Calculated properties

- tetragonal AgGaSi2As4 in I-4: DFT-r2SCAN mass per unit volume 4.96 g cm⁻³, E_hull (compound itself excluded from the hull) 52 meV/atom, cohesion energy 3.45 eV/atom
- triclinic Ba2NiGe2P5 in P-1: DFT-r2SCAN mass per unit volume 4.43 g cm⁻³, E_hull (compound itself excluded from the hull) 82 meV/atom, cohesion energy 3.99 eV/atom, density of states at the Fermi level 0.26 per eV per atom
- tetragonal NbFe2Au7 in P4/nmm: DFT-r2SCAN mass per unit volume 16.05 g cm⁻³, E_hull (compound itself excluded from the hull) 4 meV/atom, cohesion energy 4.02 eV/atom, density of states at the Fermi level 0.45 per eV per atom
- rhombohedral Ni2Cu49Ge6 in R-3: DFT-r2SCAN mass per unit volume 9.10 g cm⁻³, E_hull (compound itself excluded from the hull) 14 meV/atom, cohesion energy 3.92 eV/atom, density of states at the Fermi level 0.30 per eV per atom
- Ag2CdIn in Pmm2: DFT-r2SCAN mass per unit volume 9.48 g cm⁻³, E_hull (compound itself excluded from the hull) 18 meV/atom, cohesion energy 2.35 eV/atom, density of states at the Fermi level 0.25 per eV per atom
- amorphous Ge6Se57Te37: r²SCAN+rVV10 (remark: a learned potential made the glass) dens. 4.94 g cm⁻³
- monoclinic ZrMo2O8 in C2/c: DFT-r2SCAN mass per unit volume 4.75 g cm⁻³, E_hull (compound itself excluded from the hull) 22 meV/atom, cohesion energy 6.12 eV/atom [experiment: density = 4.771 g/cm³ (monoclinic, powder, X-ray density, X-ray diffraction)]
- triclinic P4O7S in P-1: r²SCAN+rVV10 mass per unit volume 2.46 g cm⁻³, E_hull (compound itself excluded from the hull) 80 meV/atom, cohesion energy 4.82 eV/atom
- monoclinic IrGe in P2_1/c: DFT-r2SCAN mass per unit volume 14.54 g cm⁻³, mean nearest-neighbor separation 2.452 Å, unit cell dimension a 4.821 Å, b-axis lattice constant 4.638 Å, c 5.927 Å, lattice angle β of the conventional cell 114.0 degrees
- monoclinic SrYGa8 in C2/m: DFT-PBEsol mass per unit volume 6.172 g cm⁻³, mean nearest-neighbor separation 2.638 Å, unit cell dimension a 11.21 Å, b-axis lattice constant 4.542 Å, c 8.372 Å, lattice angle β of the conventional cell 112.1 degrees
- amorphous Fe67B21W12: DFT-r2SCAN (remark: a learned potential made the glass) dens. 9.35 g cm⁻³
- cubic ordered BaZr0.75Ti0.25O3 in Im-3m: DFT-r2SCAN mass per unit volume 6.16 g cm⁻³, E_hull (compound itself excluded from the hull) 10 meV/atom, cohesion energy 6.74 eV/atom
- orthorhombic V3Be2Si in Cmcm: DFT-r2SCAN mass per unit volume 4.81 g cm⁻³, E_hull (compound itself excluded from the hull) 137 meV/atom, cohesion energy 4.68 eV/atom, density of states at the Fermi level 0.50 per eV per atom
- amorphous Ta7.1La6.4Al2.4Te17.8O66.4: r²SCAN+rVV10 (remark: a learned potential made the glass) mass density ρ_m 5.849 g cm⁻³, Young's modulus 54.735 GPa, average cation coordination number 5.039, average bond length d_avg 2.116 Å, formation energy per atom -2.187 eV/atom
- orthorhombic CeNd2Os2 in Immm: DFT-PBEsol mass per unit volume 11.56 g cm⁻³, E_hull (compound itself excluded from the hull) 0 meV/atom, density of states at the Fermi level 1.01 per eV per atom
- B2 NiSi in Pm-3m: DFT-r2SCAN mass per unit volume 6.57 g cm⁻³, E_hull (compound itself excluded from the hull) 240 meV/atom, cohesion energy 4.88 eV/atom, density of states at the Fermi level 0.21 per eV per atom [experiment: NiSi (B31 (MnP type), Pnma): density = 5.86 g/cm³]
- FeB-type HfB in Pnma: DFT-r2SCAN mass per unit volume 12.17 g cm⁻³, cohesion energy 7.07 eV/atom, density of states at the Fermi level 0.371 per eV per atom [experiment: density = 12.19 g/cm³ (orthorhombic)]
- trigonal Co2BiCu2In in P3m1: DFT-PBEsol mass per unit volume 10.38 g cm⁻³, mean nearest-neighbor separation 2.528 Å, unit cell dimension a 4.120 Å, c 6.191 Å, average Bi-site bond length (14 nearest neighbors) 3.029 Å
- orthorhombic BaGe2O5 in Cmce: DFT-r2SCAN mass per unit volume 6.13 g cm⁻³, E_hull (compound itself excluded from the hull) 29 meV/atom, cohesion energy 5.24 eV/atom
- orthorhombic RbCuO2 in Cmcm: r²SCAN+U mass per unit volume 3.87 g cm⁻³, E_hull (compound itself excluded from the hull) -32 meV/atom
- triclinic CsCO2N4 in P-1: DFT-r2SCAN mass per unit volume 3.16 g cm⁻³, E_hull (compound itself excluded from the hull) 674 meV/atom, cohesion energy 4.32 eV/atom
- trigonal Ti3MoAl2 in P-3m1: DFT-r2SCAN mass per unit volume 5.10 g cm⁻³, E_hull (compound itself excluded from the hull) -30 meV/atom, cohesion energy 4.90 eV/atom, density of states at the Fermi level 0.34 per eV per atom
- CaMg2Cu3 in P4/mmm: DFT-r2SCAN mass per unit volume 4.432 g cm⁻³, mean nearest-neighbor separation 2.755 Å, unit cell dimension a 3.288 Å, c 9.682 Å, average first-shell bond length around the Cu site 2.971 Å
- InAl2N3 in Cc: DFT-r2SCAN mass per unit volume 4.91 g cm⁻³, E_hull (compound itself excluded from the hull) 50 meV/atom, cohesion energy 5.07 eV/atom